| Formula | Space group | Method | Result |
|---|---|---|---|
| Pd12Al3Sb | P4/mmm, No. 123 | r2SCAN meta-GGA | energy above the hull (EAH) 42 meV/atom; cohesive energy Ec 4.46 eV per atom; D(EF) 0.64 per eV per atom; band-structure Sommerfeld coefficient γ_band 24.0 mJ/(mol K²); calculated density 10.28 g cm⁻³; energy of formation including the spin-orbit interaction -0.550 eV per atom |
| In5Bi3 | Cmmm, No. 65 | r2SCAN+rVV10 | energy above the hull (EAH) 109 meV/atom; cohesive energy Ec 2.53 eV per atom; D(EF) 0.54 per eV per atom; band-structure Sommerfeld coefficient γ_band 10.16 mJ/(mol K²); calculated density 8.80 g cm⁻³; energy of formation including the spin-orbit interaction 0.076 eV per atom |
| LaAgAsO | P4/nmm, No. 129 | r2SCAN meta-GGA | energy above the hull (EAH) 70 meV/atom; cohesive energy Ec 4.96 eV per atom; D(EF) 0.55 per eV per atom; band-structure Sommerfeld coefficient γ_band 5.24 mJ/(mol K²); calculated density 7.07 g cm⁻³ |
| PtCuZnGa | F-43m, No. 216 | r2SCAN meta-GGA | energy above the hull (EAH) 60 meV/atom; cohesive energy Ec 3.85 eV per atom; D(EF) 0.27 per eV per atom; band-structure Sommerfeld coefficient γ_band 2.52 mJ/(mol K²); calculated density 11.91 g cm⁻³; energy of formation including the spin-orbit interaction -0.362 eV per atom |
| BaMgIn | P4/nmm, No. 129 | r2SCAN meta-GGA | energy above the hull (EAH) 0.0 meV/atom; cohesive energy Ec 2.49 eV per atom; D(EF) 0.64 per eV per atom; band-structure Sommerfeld coefficient γ_band 4.53 mJ/(mol K²); calculated density 4.44 g cm⁻³ |
| CoBr3 | C2/m, No. 12 | r2SCAN+U+rVV10 | energy above the hull (EAH) 151 meV/atom; D(EF) 0.84 per eV per atom; band-structure Sommerfeld coefficient γ_band 7.92 mJ/(mol K²); calculated density 4.86 g cm⁻³ |
| CaLa2Cu2Al7 | R-3m, No. 166 | r2SCAN meta-GGA | energy above the hull (EAH) 32 meV/atom; cohesive energy Ec 4.02 eV per atom; D(EF) 0.40 per eV per atom; band-structure Sommerfeld coefficient γ_band 11.4 mJ/(mol K²); calculated density 4.44 g cm⁻³ |
| NpPd2Au3 | Imm2, No. 44 | r2SCAN meta-GGA | energy above the hull (EAH) 0.0 meV/atom; cohesive energy Ec 4.36 eV per atom; D(EF) 0.20 per eV per atom; band-structure Sommerfeld coefficient γ_band 2.82 mJ/(mol K²); calculated density 15.27 g cm⁻³; energy of formation including the spin-orbit interaction -0.532 eV per atom |
| YTi4Rh5 | P4/mmm, No. 123 | r2SCAN meta-GGA | energy above the hull (EAH) 16 meV/atom; cohesive energy Ec 5.82 eV per atom; D(EF) 0.79 per eV per atom; band-structure Sommerfeld coefficient γ_band 18.6 mJ/(mol K²); calculated density 8.35 g cm⁻³ |
| Hf4Al2CN | P-3m1, No. 164 | r2SCAN meta-GGA | energy above the hull (EAH) 56 meV/atom; cohesive energy Ec 6.60 eV per atom; D(EF) 0.37 per eV per atom; band-structure Sommerfeld coefficient γ_band 6.96 mJ/(mol K²); calculated density 10.26 g cm⁻³; energy of formation including the spin-orbit interaction -0.969 eV per atom |
| Ca8Pt2In | C2/m, No. 12 | r2SCAN meta-GGA | energy above the hull (EAH) 57 meV/atom; cohesive energy Ec 3.32 eV per atom; D(EF) 0.61 per eV per atom; band-structure Sommerfeld coefficient γ_band 15.8 mJ/(mol K²); calculated density 4.04 g cm⁻³; energy of formation including the spin-orbit interaction -0.540 eV per atom |
| YZr2N3 | P-3m1, No. 164 | r2SCAN meta-GGA | energy above the hull (EAH) 9 meV/atom; cohesive energy Ec 6.94 eV per atom; D(EF) 0.26 per eV per atom; band-structure Sommerfeld coefficient γ_band 3.66 mJ/(mol K²); calculated density 6.79 g cm⁻³ |
| U2IrC2 | I4/mmm, No. 139 | r2SCAN meta-GGA | energy above the hull (EAH) 0.0 meV/atom; cohesive energy Ec 7.12 eV per atom; D(EF) 0.67 per eV per atom; band-structure Sommerfeld coefficient γ_band 7.90 mJ/(mol K²); calculated density 15.04 g cm⁻³; energy of formation including the spin-orbit interaction -0.531 eV per atom |
| Cr8Ir | I4/mmm, No. 139 | r2SCAN meta-GGA | energy above the hull (EAH) 61 meV/atom; cohesive energy Ec 3.89 eV per atom; D(EF) 0.81 per eV per atom; band-structure Sommerfeld coefficient γ_band 17.19 mJ/(mol K²); calculated density 8.51 g cm⁻³; energy of formation including the spin-orbit interaction 0.004 eV per atom |
| Ir3Cu | R-3m | r2SCAN meta-GGA | energy above the hull (EAH) 42 meV/atom; cohesive energy Ec 6.27 eV per atom; D(EF) 0.71 per eV per atom; band-structure Sommerfeld coefficient γ_band 6.68 mJ/(mol K²); calculated density 19.44 g cm⁻³; energy of formation including the spin-orbit interaction 0.037 eV per atom |
| Hf2Fe3Pt | P63/mmc | r2SCAN meta-GGA | energy above the hull (EAH) 84 meV/atom; cohesive energy Ec 5.85 eV per atom; D(EF) 0.34 per eV per atom; band-structure Sommerfeld coefficient γ_band 4.86 mJ/(mol K²); calculated density 13.11 g cm⁻³; energy of formation including the spin-orbit interaction -0.460 eV per atom |
| Pr5NiPb3 | P6_3/mcm, No. 193 | r2SCAN meta-GGA | energy above the hull (EAH) 38 meV/atom; D(EF) 0.78 per eV per atom; band-structure Sommerfeld coefficient γ_band 16.47 mJ/(mol K²); calculated density 8.31 g cm⁻³; net moment of the non-4f electrons 0.70 μB per formula unit; energy of formation including the spin-orbit interaction -0.646 eV per atom |
| TaCoIrPt | Pmmm, No. 47 | r2SCAN meta-GGA | energy above the hull (EAH) 25 meV/atom; cohesive energy Ec 6.94 eV per atom; D(EF) 0.30 per eV per atom; band-structure Sommerfeld coefficient γ_band 2.80 mJ/(mol K²); calculated density 18.19 g cm⁻³; energy of formation including the spin-orbit interaction -0.566 eV per atom |
| Pd12AlSn3 | P4/mmm, No. 123 | r2SCAN meta-GGA | energy above the hull (EAH) 18 meV/atom; cohesive energy Ec 4.43 eV per atom; D(EF) 0.53 per eV per atom; band-structure Sommerfeld coefficient γ_band 19.8 mJ/(mol K²); calculated density 11.01 g cm⁻³; energy of formation including the spin-orbit interaction -0.515 eV per atom |
| Cs3In2Br7 | I4/mmm, No. 139 | r2SCAN+rVV10 | energy above the hull (EAH) 43 meV/atom; cohesive energy Ec 3.00 eV per atom; D(EF) 0.17 per eV per atom; band-structure Sommerfeld coefficient γ_band 4.8 mJ/(mol K²); calculated density 4.30 g cm⁻³ |
| LaPd2Ag | R-3m, No. 166 | r2SCAN meta-GGA | energy above the hull (EAH) 74 meV/atom; cohesive energy Ec 4.32 eV per atom; D(EF) 0.43 per eV per atom; band-structure Sommerfeld coefficient γ_band 4.00 mJ/(mol K²); calculated density 8.92 g cm⁻³ |
| ZrTi2Au6 | C2/m, No. 12 | r2SCAN meta-GGA | energy above the hull (EAH) 95 meV/atom; cohesive energy Ec 4.40 eV per atom; D(EF) 0.62 per eV per atom; band-structure Sommerfeld coefficient γ_band 13.23 mJ/(mol K²); calculated density 14.22 g cm⁻³; energy of formation including the spin-orbit interaction -0.475 eV per atom |
| ordered LaPt2Sn0.5Si1.5 | P-4m2, No. 115 | r2SCAN meta-GGA | energy above the hull (EAH) 49 meV/atom; cohesive energy Ec 5.88 eV per atom; D(EF) 0.54 per eV per atom; band-structure Sommerfeld coefficient γ_band 6.40 mJ/(mol K²); calculated density 10.82 g cm⁻³; energy of formation including the spin-orbit interaction -1.077 eV per atom |
| Zr6FeGe2 | P-62m, No. 189 | r2SCAN meta-GGA | energy above the hull (EAH) 68 meV/atom; cohesive energy Ec 5.68 eV per atom; D(EF) 0.81 per eV per atom; band-structure Sommerfeld coefficient γ_band 17.28 mJ/(mol K²); calculated density 6.93 g cm⁻³ |